DFT results

Calculations on monolayer h-BN on Y(0001) with r2SCAN+rVV10 yield a Wad (unrelaxed) of 1.263 J m⁻², a sheet-to-surface distance of 2.592 angstrom, a work function Φ of the contact of 3.335 eV and a change in E_vac after adding the 2D layer of -0.686 eV.

With r2SCAN+rVV10, we obtain for monolayer TiS3 on Cd(0001) a Wad (unrelaxed) of 0.591 J m⁻², a sheet-to-surface distance of 3.09 angstrom, a work function Φ of the contact of 3.89 eV and a change in E_vac after adding the 2D layer of 1.03 eV.

Calculations on monolayer WSSe (S side down) on Sb(0001) with r2SCAN+rVV10 yield a Wad (unrelaxed) of 0.253 J m⁻², a sheet-to-surface distance of 3.45 angstrom, a work function Φ of the contact of 4.18 eV and a change in E_vac after adding the 2D layer of -0.626 eV.

Calculations on single-layer phosphorene contacted by PtTe2 with r2SCAN+rVV10 yield a Wad (unrelaxed) of 0.323 J m⁻², a sheet-to-surface distance of 3.423 angstrom, a work function Φ of the contact of 4.384 eV and a change in E_vac after adding the 2D layer of 0.120 eV.

With r2SCAN+rVV10, we obtain for single-layer ZrS3 contacted by TiSe2 a Wad (unrelaxed) of 0.271 J m⁻², a sheet-to-surface distance of 3.353 angstrom, a work function Φ of the contact of 5.495 eV and a change in E_vac after adding the 2D layer of -0.102 eV.

With r2SCAN+rVV10, we obtain for monolayer Bi2Se3 on NiTe2 a Wad (unrelaxed) of 0.286 J m⁻², a sheet-to-surface distance of 3.33 angstrom, a work function Φ of the contact of 4.63 eV and a change in E_vac after adding the 2D layer of 0.168 eV.

Calculations on single-layer PtSe2 contacted by Ag(110) with r2SCAN+rVV10 yield a Wad (unrelaxed) of 0.900 J m⁻², a sheet-to-surface distance of 2.397 angstrom, a work function Φ of the contact of 4.175 eV and a change in E_vac after adding the 2D layer of 0.582 eV.

With r2SCAN+rVV10, we obtain for single-layer GeSe contacted by RuAl(110) (remark: the sheet didn't stay whole) a Wad (unrelaxed) of 3.77 J m⁻², a work function Φ of the contact of 4.83 eV and a change in E_vac after adding the 2D layer of -0.531 eV.

With r2SCAN+rVV10, we obtain for single-layer GaTe contacted by Os(0001) a Wad (unrelaxed) of 1.237 J m⁻², a sheet-to-surface distance of 2.528 angstrom, a work function Φ of the contact of 5.497 eV and a change in E_vac after adding the 2D layer of -1.177 eV.

Calculations on monolayer MoSe2 on Al(111) with r2SCAN+rVV10 yield a Wad (unrelaxed) of 0.416 J m⁻², a sheet-to-surface distance of 3.15 angstrom and a work function Φ of the contact of 4.05 eV.

With r2SCAN+rVV10, we obtain for single-layer SnSe2 contacted by Pd(111) (remark: the sheet didn't stay whole) a Wad (unrelaxed) of 2.04 J m⁻², a sheet-to-surface distance of 2.06 angstrom, a work function Φ of the contact of 5.27 eV and a change in E_vac after adding the 2D layer of -0.107 eV.

With r2SCAN+rVV10, we obtain for single-layer α-In2Se3 (octahedral In down) contacted by Bi(0001) a Wad (unrelaxed) of 0.333 J m⁻², a sheet-to-surface distance of 3.126 angstrom, a work function Φ of the contact of 4.222 eV and a change in E_vac after adding the 2D layer of -0.422 eV.

Calculations on single-layer ZrSe2 contacted by Ga(010) with r2SCAN+rVV10 yield a Wad (unrelaxed) of 0.786 J m⁻², a sheet-to-surface distance of 2.489 angstrom, a work function Φ of the contact of 4.778 eV and a change in E_vac after adding the 2D layer of 0.250 eV.

Calculations on single-layer ZrSe2 contacted by Ti(11-20) with r2SCAN+rVV10 (remark: the sheet didn't stay whole) yield a Wad (unrelaxed) of 3.279 J m⁻², a sheet-to-surface distance of 1.435 angstrom, a work function Φ of the contact of 3.275 eV and a change in E_vac after adding the 2D layer of 1.862 eV.

Calculations on single-layer GaTe contacted by CuZn(110) with r2SCAN+rVV10 yield a Wad (unrelaxed) of 0.415 J m⁻².

Calculations on single-layer GaSe contacted by Bi(0001) with r2SCAN+rVV10 yield a Wad (unrelaxed) of 0.228 J m⁻², a sheet-to-surface distance of 3.46 angstrom, a work function Φ of the contact of 4.08 eV and a change in E_vac after adding the 2D layer of -0.0736 eV.